{"formula": "zincblende BeS", "xc": "DFT-r2SCAN", "dω/dP of the highest-frequency phonon [cm-1/GPa]": 8.6, "Grüneisen parameter of the highest-frequency mode": 1.49, "minimum mode Grüneisen parameter for frequencies at or above 50 cm-1": 1.49, "K [GPa]": 97, "expt.": "bulk modulus = 105 GPa"}